Computed values

r2SCAN+rVV10 run on Lu2SnO5 [Cmcm] finished: net magnetic moment μ = 0.00 μB per atom